r2SCAN with HSE06 band edges gives a magnesium monovacancy (V_{Mg}) in Ba2 C6 Mg1 N6 O6 (R-3) (in equilibrium with the phases into which the crystal would decompose) (remark: further charges may be stable) a formation energy with Fermi level in mid gap of 3.14 eV. r2SCAN+U+rVV10 shifted to the HSE06 gap predicts that CdI2-type titanium dichloride (P-3m1) has a refractive index at long wavelengths of 1.90, an electronic permittivity of 3.60, a refractive index at 589 nm of 1.97, a birefringence at long wavelengths of 0.148, a birefringence at 589 nm of 0.230 and a Abbe number of 11. r2SCAN meta-GGA gives Ag2 I4 In1 Tl1 (P2/m) a lowest optical phonon at the zone centre (negative if imaginary) of 19.50 cm⁻¹, a mean electronic relative permittivity of 6.580 and a long-wavelength refractive index (mean over directions) of 2.565. r2SCAN+rVV10 with HSE06 band edges gives Te vacancy in Mg4Te3S (Pmn21) (site 2a at 0 0.16 0.61) (remark: further charges may be stable) a zero phonon line (hole capture at charge 0) of 1.79 eV and an emission width at 300 K (hole capture at charge 0) of 0.59 eV. r2SCAN meta-GGA gives ordered Mg₀.₅Zn₀.₅Zr₃ (Pm-3) a permittivity at 633 nm (ε1) of -11 and a permittivity at 633 nm (ε2) of 20. Boltzmann equation in PET-OMat, on a structure that the potential relaxed and DFT didn't gives Hg1 Ni1 O2 (R-3m) (temperature: 300, grain: 50) a mean lattice thermal conductivity at 300 K by the Boltzmann equation in a learned potential of 18.87 W/(m K), a lattice thermal conductivity in its best direction at 300 K by the Boltzmann equation in a learned potential of 28.51 W/(m K), a lattice thermal conductivity in its worst direction at 300 K by the Boltzmann equation in a learned potential of 14.04 W/(m K), a ratio of the best direction's lattice thermal conductivity to the worst's at 300 K by the Boltzmann equation in a learned potential of 2.03, a mean lattice thermal conductivity with one isotope of each element at 300 K by the Boltzmann equation in a learned potential of 19.31 W/(m K) and a mean width of the phonons, as a share of their frequency, at 300 K by the Boltzmann equation in a learned potential of 1.62 %. HSE06 hybrid DFT predicts that the (10-10) surface of SiP2O7 (P63/m) (ending in 2 O (out of P2O3) over P2O (out of P2O3) and 2 O, from the bulk band edges) has a surface electron affinity of 4.59 eV. r2SCAN meta-GGA predicts that BaRh8Ga6Bi2 (P4/nmm) has an elongation of the equilibrium shape of 1, a flatness of the equilibrium shape of 2.55, a share of the equilibrium shape on its main form of face of 51 %, a mean surface energy of the equilibrium shape of 0.76 J/m² and a formation energy of a 5 nm particle of -0.538 eV per atom. r2SCAN meta-GGA gives Ba1 Ca2 H14 Ti2 (I4/mmm) an electronic permittivity of 4.98, an ionic permittivity of 6.90, a refractive index of 2.23, a birefringence of 0.268, a reflectance below the gap of 0.145 and an electronic polarisability of 25.0 Å³ per formula unit. r2SCAN meta-GGA gives Ti2Cr (Cmcm) a volume of 16.4 Å³ per atom. strained cells' stresses (r2SCAN+rVV10) predicts that Ca2AsBr (R-3m) (temperature: 900, bands: hse06, carriers: holes, doping: 19) has a longitudinal modulus, as AMSET was given it of 68 GPa. r2SCAN+U predicts that YMnTeO6 (C2/c) has a rms displacement at 298 K (Te, a) of 0.054 Å, a rms displacement at 298 K (Te, b) of 0.053 Å, a rms displacement at 298 K (Te, c) of 0.063 Å, a rms displacement at 298 K (O, a) of 0.079 Å, a rms displacement at 298 K (O, b) of 0.078 Å and a rms displacement at 298 K (O, c) of 0.083 Å. r2SCANh predicts that LaAgO2 (R-3m) has a net magnetic moment of 0.00 μB per atom. r2SCAN meta-GGA gives Au3 Pt1 (C2/m) (-1.2% biaxial strain in the (001) plane) a density of states within about 0.2 eV of the Fermi level of 0.368 states/eV per atom, a mean Fermi velocity of 8.340 10⁵ m/s, an energy relative to the unstrained cell of 1.419 meV/atom and a mean in-plane stress, positive in tension of -1.114 GPa. r2SCAN+rVV10 predicts that C12H10Cl2HgN2O4 (P-1) has a mean electron effective mass of 5.80 electron masses. DFT (PBEsol) predicts that Cd4 Hg1 S6 Zn1 (P3m1) (remark: without LO-TO splitting) has a highest zone-center phonon frequency of 320 cm⁻¹.